Calculated properties

r2SCAN+rVV10 run on intermetallic Y3RuBi (space group P2_1/m, monoclinic) finished: volume of the unit cell = 271.0 Å³, number of atoms in the cell = 10
DFT (PBEsol) run on intermetallic Mg2LaY3 (space group P4/mmm, tetragonal) finished: volume of the unit cell (Z = 1) = 171.8 Å³, volume per atom = 28.63 Å³
MACE-MPA-0 (machine-learned potential) run on SnSi2O6 (space group C222, orthorhombic) finished: volume of the unit cell = 296.7 Å³, number of atoms in the cell = 18, volume per atom = 16.49 Å³
DFT (r2SCAN) run on potassium barium aluminum hydride KBaAlH6 (space group F-43m, cubic) finished: volume of the unit cell (36 atoms) = 492.5 Å³
DFT (LDA) run on hafnium zirconium silicide HfZrSi (space group P4/nmm, tetragonal) finished: volume of the unit cell (6 atoms) = 109.2 Å³
r2SCAN+rVV10 run on As2Te (space group P-3m1) finished: volume of the unit cell (Z = 3) = 232.0 Å³
r2SCANh run on cadmium zinc beryllium telluride CdZn2BeTe4 (space group I-42m, tetragonal) finished: volume of the unit cell = 452.8 Å³, number of atoms in the cell = 16
SevenNet-0+D3(BJ) (machine-learned potential) run on C8H4Br2O2 (space group C2/c, monoclinic) finished: volume of the unit cell = 817.2 Å³, number of formula units Z = 4
SevenNet-l3i5 (machine-learned potential) run on intermetallic Ce3Tl (space group Pm-3m, cubic) finished: volume of the unit cell = 112.3 Å³, number of atoms in the cell = 4
DFT (PBEsol) run on intermetallic Ca3Cu2Al7 (space group C2/m, monoclinic) (remark: doubtful: it relaxed to a cell whose proportions differ from the given one's by over 8%) finished: volume of the unit cell = 451.2 Å³, number of formula units Z = 2
PBE+U run on sodium iridium nickel oxide Na3IrNi2O6 (space group C2/m, monoclinic) finished: volume of the unit cell (Z = 2) = 262.6 Å³
vdW-DF2 run on 1T-CrTe2 (space group P-3m1) finished: volume of the unit cell = 89.55 Å³, number of formula units Z = 1, volume per atom = 29.85 Å³
DFT (PBE) run on C15 CaPd2 (space group Fd-3m) finished: volume of the unit cell = 463.8 Å³, number of formula units Z = 8
DFT (PBE) run on potassium hexafluoronickelate (space group Fm-3m, cubic) finished: volume of the unit cell = 572.0 Å³, number of atoms in the cell = 36
MACE-MPA-0 (machine-learned potential) run on gallium boride GaB2 (space group P6/mmm, hexagonal) finished: volume of the unit cell (Z = 1) = 28.46 Å³
DFT (PBE) run on TaSi4C5 (space group Cm, monoclinic) finished: volume of the unit cell = 226.2 Å³, number of formula units Z = 2
revPBE+D3(BJ) run on Zn4SSeTe2 (space group Pm, monoclinic) finished: volume of the unit cell = 193.0 Å³, number of atoms in the cell = 8
r2SCAN+D3(BJ) run on titanium vanadium bromide TiVBr6 (space group P-31m, trigonal) finished: volume of the unit cell = 226.6 Å³, number of atoms in the cell = 8, volume per atom = 28.32 Å³
PBEsol+U run on titanium selenide Ti3Se (space group R-3c, rhombohedral) finished: volume of the unit cell (hexagonal axes, 24 atoms) = 463.6 Å³
MACE-MPA-0 (machine-learned potential) run on hafnium titanium nitride Hf2TiN (space group Cmmm, orthorhombic) finished: volume of the unit cell = 129.5 Å³, number of formula units Z = 2, volume per atom = 16.18 Å³
PET-OMAD-S+D3(BJ) (machine-learned potential) run on Cu4Zr2Se3S3 (space group Cm) finished: volume of the unit cell (24 atoms) = 435.4 Å³, volume per atom = 18.14 Å³
DFT (PBEsol) run on In6TeO12 (space group R-3) finished: volume of the unit cell (hexagonal axes, Z = 3) = 704.5 Å³
DFT (PBE) run on lithium hafnium oxide Li8HfO6 (space group R-3, rhombohedral) finished: volume of the unit cell (hexagonal axes) = 415.0 Å³, number of atoms in the cell = 45
DFT (PBEsol) run on intermetallic NbCr (space group Cmmm, orthorhombic) finished: volume of the unit cell = 57.58 Å³, number of formula units Z = 2, volume per atom = 14.39 Å³
DFT (r2SCAN) run on KNaAlGaTe4 (space group I222, orthorhombic) finished: volume of the unit cell (16 atoms) = 496.8 Å³
DFT (r2SCAN) run on Nb8Tc (space group I4/mmm) finished: volume of the unit cell (Z = 2) = 315.5 Å³
DFT (r2SCAN) run on tantalum thallium telluride Ta4TlTe2 (space group I4/mmm, tetragonal) finished: volume of the unit cell = 330.7 Å³, number of formula units Z = 2
BLYP run on CsSbO3 (space group Pm-3m) finished: volume of the unit cell = 79.00 Å³, number of atoms in the cell = 5
HSEsol run on RhPb (space group P6/mmm) finished: volume of the unit cell = 120.5 Å³, number of formula units Z = 3, volume per atom = 20.08 Å³
r2SCAN+rVV10 run on barium gallium antimonide Ba11GaSb9 (space group Iba2, orthorhombic) finished: volume of the unit cell (84 atoms) = 3267 Å³
B3LYP run on Ca27HgC27Se8 (space group P-6m2, hexagonal) finished: volume of the unit cell = 1234 Å³, number of atoms in the cell = 63
DFT (PBEsol) run on WCr3O8 (space group Cmmm) finished: volume of the unit cell = 239.7 Å³, number of formula units Z = 2